HSE06 gives a pair made of a Mg dopant on an Al site and a vacancy on the Al sublattice in α-aluminium oxide [R-3c, no. 167] (remark: Mg_Al–v_Al(-4) may not be converged; Mg_Al–v_Al can rearrange into a lower defect; v_Al can rearrange into a lower defect) a binding energy (positive if they attract) (Fermi level at mid-gap) of -1.12 eV and a binding energy (positive if they attract) (Fermi level at the conduction band's bottom) of -1.12 eV.